Computed values

cadmium selenate in Pmn2₁, no. 31, hole transport by r²SCAN+SOC -> Seebeck coefficient S at room temperature and doping concentration 1e+18 cm⁻³ 784 uV/K, Seebeck coefficient S at room temperature and doping concentration 1e+19 cm⁻³ 586 uV/K, Seebeck coefficient S at room temperature and doping concentration 1e+20 cm⁻³ 390 uV/K, Seebeck coefficient S at room temperature and doping concentration 1e+21 cm⁻³ 210 uV/K
Cs₃Pa₂O₅F₂ in I4/mmm, no. 139 by DFT (r2SCAN) -> total magnetic moment per atom 0.0 μB/atom
NiCo₂(AsO₄)₂ in P2₁/c, no. 14 by r²SCAN+U (remark: the magnetic order is undecided) -> largest atomic magnetic moment 2.61 Bohr magnetons, μ0M 0.15 T, energy by which FM order is favored over the best competing order -10 meV per magnetic atom
CsAuCuTe₂ in Cmme, no. 67 by MACE-MPA-0 (machine-learned potential) -> lowest zone-centre optic mode frequency (negative when imaginary) 23.58 1/cm
TlHg₂PaCl₆ in Fm3̄m, no. 225 by r²SCAN+rVV10 -> n(Tl 6s) per atom summed over filled states 1.9, Tl 6s-band center vs. VBM (occupied states) -3.57 eV, n(Tl 6p) per atom summed over filled states 0.7, n(Hg 5d) per atom summed over filled states 10, Hg 5d-band center vs. VBM (occupied states) -3.63 eV, n(Pa 6d) per atom summed over filled states 2.5
LiFeSi₂O₆ clinopyroxene in P2₁/c, no. 14 by r²SCAN+U -> Li-site Vzz -0.105 ×10²¹ V/m², Li-site field-gradient asymmetry parameter 0.34, magnitude of the Li quadrupole coupling constant 0.102 MHz, highest NQR transition frequency for Li 0.052 MHz, Fe-site Vzz -1.07 ×10²¹ V/m², Fe-site field-gradient asymmetry parameter 0.40
KCuS in Pnma, no. 62, N atom occupying a S lattice site by r²SCAN+rVV10 with HSE06 band edges -> ZPL position for hole capture by a center of charge -1 1.89 eV, relaxation energy for hole capture in charge state -1 0.34 eV, average phonon energy for hole capture in charge state -1 28 meV, lower bound to the Huang-Rhys S factor for hole capture at a centre in charge state -1 12.4, classical barrier for nonradiative hole capture in charge state -1 1.75 eV, vertical emission energy for radiative hole capture by the -1 state 1.55 eV
MgTi5N6 in C2/m by r²SCAN+DMFT at 600 K -> DMFT magnetic-ion character of the band-edge states (lesser of the two edge values, 0 if there is no gap or a broad band defines it) 0.00 %
PbMoO₃(SeO₃) in P1̄, no. 2 by DFT (r2SCAN) -> average net Bader charge per Pb atom 1.55 e, average net Bader charge per Mo atom 2.81 e, average net Bader charge per Se atom 2.10 e, average net Bader charge per O atom -1.08 e
ZrPdSi in P6̄2m, no. 189 by r²SCAN+SOC -> average DOS within approximately ±0.2 eV of the Fermi level 0.402 states/eV per atom
scheelite-type thorium germanate, CB electrons by HSE06+SOC -> (PF/τ)_max (300 K) 14 ×10¹⁰ W/(m K² s), (PF/τ)_max (600 K) 33 ×10¹⁰ W/(m K² s), (PF/τ)_max (900 K) 45 ×10¹⁰ W/(m K² s)
AcCrO₄Br in C2/m, no. 12 by DFT (r2SCAN) -> volume 20 Å3/atom
Ti₂Si(110) in I4/mcm, no. 140, top layer Ti, then 2 Si by DFT (r2SCAN) -> electron work function 3.1 eV
MgScGaO4 in Imma, Ga vacancy by r²SCAN with HSE06 band edges -> triple acceptor level (3-/2-) above Ev 2.62 eV, triple acceptor level (3-/2-) below Ec 2.15 eV
barium pentatitanate in P2₁/c, no. 14, missing Ti atom, 4e (0.49, 0.17, 0.07), under optimal growth conditions for forming this defect by r²SCAN with HSE06 band edges -> ΔEf(q = +2) with the Fermi energy at the VBM 3.42 eV, ΔEf(q = +1) with the Fermi energy at the VBM 4.47 eV, ΔEf(q = 0) with the Fermi energy at the VBM 5.43 eV, ΔEf(q = -1) with the Fermi energy at the VBM 6.88 eV, ΔEf(q = -3) with the Fermi energy at the VBM 10.46 eV, ΔEf(q = -4) with the Fermi energy at the VBM 11.90 eV
MnTe₆O₁₃ in R3̄, no. 148 by r²SCAN+U -> root-mean-square displacement of manganese along the c axis at 298 K 0.087 angstrom, u_rms,⊥c(Mn, 298 K) 0.090 angstrom, root-mean-square displacement of tellurium along the c axis at 298 K 0.085 angstrom, u_rms,⊥c(Te, 298 K) 0.095 angstrom, root-mean-square displacement of oxygen along the c axis at 298 K 0.110 angstrom, u_rms,⊥c(O, 298 K) 0.113 angstrom
amorphous As33Ge9Si9S39.7Se9.3 by hybrid DFT (HSE06) (remark: a learned potential made the glass) -> calculated energy gap excluding band tails 2.431 eV
Fe₅Co in P2/m, no. 10 by r²SCAN+SOC -> spin contribution to the magnetization 2.53 T
gallium antimonate in Cmmm, no. 65 by r²SCANh -> electronic contribution to the dielectric constant 3.87, lowest zone-centre optical mode frequency 145 1/cm, highest Γ-point phonon frequency including LO–TO splitting 819 1/cm
Rh₄Ni in R3̄m, no. 166 by PBEsol+DMFT -> largest lasting magnetic moment of any d shell in the paramagnetic regime 0.288 Bohr magnetons, largest instantaneous d-shell moment m_inst 1.311 Bohr magnetons, mass enhancement m*/m 1.433
C14H12Cl4Sn in C2/c by r²SCAN+rVV10 -> C–H nearest-neighbor distance 1.08 angstrom, C–C nearest-neighbor distance 1.39 angstrom, C–Cl nearest-neighbor distance 1.74 angstrom, Sn–C nearest-neighbor distance 2.17 angstrom, Sn–Cl nearest-neighbor distance 2.41 angstrom
Ni₃In₄ in C2/m, no. 12 by DFT (r2SCAN) -> calculated electronic band gap 0.0 eV
YRu₂GeSi, slab model of the (100) surface, ~8 Å thick, outermost Ru replaced by Co by DFT (r2SCAN) (remark: doubtful) -> average DOS within approximately ±0.2 eV of the Fermi level 0.408 states/eV per atom, spin polarization near EF -1.48 %, highest spin magnetic moment among all atomic sites 1.781 Bohr magnetons
MgFe₂Pd₈ in C2/m, no. 12 by DFT (r2SCAN) -> intraband plasma frequency 3.84 eV, vF,rms 3.99 ×10⁵ m/s, bulk resistivity × electron mean free path 17.9 ×10⁻¹⁶ Ω m², minimum plasma frequency 3.50 eV, highest plasma frequency ωp in any direction 4.32 eV, resistivity–mean free path product along the best axis 16.1 ×10⁻¹⁶ Ω m²
Fm3̄m BaO(100)/P4₂/nmc Zn₃P₂(001) junction by r²SCAN+rVV10 -> work per unit area to separate the interface into two free surfaces 1.10 J/m^2, shortest interatomic distance across the interface 1.93 angstrom, interfacial dipole energy -2.05 eV
Co3Ga2Ge in Cmmm, spins ferromagnetic by BEEF-vdW (remark: doubtful: it includes the strain energy of another functional's geometry) -> formation energy per atom -0.2 eV per atom
K₂PdPo₂ in Immm, no. 71 by r²SCAN+rVV10 -> distance to the convex hull 10 meV atom⁻¹, crystal binding energy relative to isolated atoms 2.99 eV per atom, density 5.87 g cm⁻³, formation energy with SOC -0.686 eV per atom
CrCl₃·6H₂O in C2/c, no. 15 by r²SCAN+U+rVV10 -> B/G ratio 2.74, longitudinal sound velocity 4.16 km/s, vt 2.06 km/s, vm 2.32 km/s, T_Debye 317 K, κL,min 0.98 W m-1 K-1
LiZn(CO₃)(OH) in Pmn2₁, no. 31 by DFT (r2SCAN) (remark: signs depend on the cell's orientation) -> second-order nonlinear coefficient d33 2.13 pm/V, second-order nonlinear coefficient d32 -1.15 pm/V, second-order nonlinear coefficient d31 -0.06 pm/V
Pd₆AuZn in C2/m, no. 12 by DFT (r2SCAN) -> σ_abs/V for a small spherical nanoparticle in water at λ = 400–700 nm 18 μm²/μm³, σ_abs/V for a small spherical nanoparticle in water at λ = 700–1350 nm 3.9 μm²/μm³
Th₆AsS₄ in C2/m, no. 12 by DFT (r2SCAN) -> total magnetic moment per atom 0.0 μB/atom
Zr₂Ta₂C₃ in C2/m, no. 12, interstitial B by DFT (r2SCAN) -> Eb of one added B atom 0.48 eV, ΔV_rel(B_i) 2.0 Å³, Δμ_tot of the cell upon incorporation of a single B atom 0.00 Bohr magnetons